r2SCAN meta-GGA predicts that Ta2FeCoIr2Zn2 (P-4m2) has an Ir 5d electron count per atom (filled states) of 8.1, a band center ε_5d − EF of occupied Ir states of -3.48 eV, a Zn 3d electron count per atom (filled states) of 9.9 and a band center ε_3d − EF of occupied Zn states of -7.26 eV. r2SCAN+rVV10 predicts that C13H13ClCuN2O3 (No. 2) has a N 2p electron count per atom (filled states) of 3.1, a barycentre of the filled part of the N 2p band referenced to the valence band edge Ev of -4.97 eV, a H 1s electron count per atom (filled states) of 0.7, a barycentre of the filled part of the H 1s band referenced to the valence band edge Ev of -5.73 eV, a Cu 3d electron count per atom (filled states) of 9.3 and a barycentre of the filled part of the Cu 3d band referenced to the valence band edge Ev of -2.05 eV.